Computed values

DFT (r2SCAN) run on calcium neodymium tin carbide (CaNd2SnC) (P4/mmm) finished: cell volume (Z = 1) = 129.8 Å³
DFT (r2SCAN) run on MgNi4Ga3 intermetallic (R-3m) finished: cell volume (hexagonal axes, 24 atoms) = 293.8 Å³
DFT (r2SCAN) run on Hf8Al intermetallic (I4/mmm) finished: cell volume (Z = 2) = 385.3 Å³, volume per atom = 21.41 Å³
r2SCAN+rVV10 run on cadmium zinc telluride (Cd2ZnTe3) (Imm2) finished: cell volume (12 atoms) = 387.5 Å³, volume per atom = 32.29 Å³
r2SCAN+rVV10 run on thallium chromium tin selenide (Tl3CrSn2Se6) (C2/m) finished: cell volume = 621.4 Å³, number of atoms in the cell = 24
DFT (PBE) run on malayaite (CaSnSiO5) finished: cell volume = 406.1 Å³, number of formula units Z = 4, volume per atom = 12.69 Å³
r2SCANh run on MnTe (F-43m) finished: cell volume = 255.6 Å³, number of atoms in the cell = 8
PET-OMAD-S+D3(BJ) (machine-learned potential) run on B6P5N (Cm) finished: cell volume = 246.5 Å³, number of atoms in the cell = 24
r2SCAN+rVV10 run on rhodium germanide (RhGe4) (P3121) finished: cell volume (15 atoms) = 259.1 Å³
r2SCAN+rVV10 run on PbTa2Te4 (R-3m) finished: cell volume (hexagonal axes) = 590.1 Å³, number of formula units Z = 3
DFT (r2SCAN) run on orthorhombic MnCoSi (Pnma) finished: cell volume = 144.0 Å³, number of atoms in the cell = 12
DFT (r2SCAN) run on TaNb intermetallic (P4/nmm) finished: cell volume (8 atoms) = 144.4 Å³, volume per atom = 18.05 Å³
DFT (r2SCAN) run on Sr2PbTi4SnO12 (Pmm2) finished: cell volume (20 atoms) = 263.2 Å³
DFT (r2SCAN) run on yttrium palladium silicide (Y2Pd5Si2) (P4/mmm) finished: cell volume (Z = 1) = 153.5 Å³
r2SCAN+D3(BJ) run on Sn3S4Te2 (P3m1) finished: cell volume (Z = 1) = 234.0 Å³
DFT (PBEsol) run on CuPtAgAl intermetallic (F-43m) finished: cell volume (16 atoms) = 230.8 Å³